Simulation summary

According to r2SCAN+rVV10, RuSiO5 [P2] has a volume of the conventional unit cell of 665.8 Å³ and a number of atoms in the cell of 56.
At the GFN1-xTB (tight binding) level, wurtzite SiGe [P6_3mc] shows a volume of the unit cell of 92.65 Å³ and a number of formula units Z of 2.
At the LDA level, Zr2CaBaO6 [Pmm2] shows a cell volume of 140.8 Å³ and a number of formula units Z of 1.
According to LDA, CaS2 [Immm] has a volume of the conventional unit cell of 130.5 Å³ and a number of atoms in the cell of 6.
At the r2SCAN level, TiLa2PbO6 [P2_1/c] shows a cell volume V (20 atoms) of 293.5 Å³.
At the r2SCAN level, CrB-type SrGe [Cmcm] shows a unit cell volume of 230.5 Å³ and a number of formula units Z of 4.
At the MACE-MPA-0 (machine-learned potential) level, Ga3N2As [Imm2] shows a unit cell volume (12 atoms) of 179.8 Å³.
According to r2SCAN, MgSiPAs [I212121] has a unit cell volume (16 atoms) of 352.3 Å³.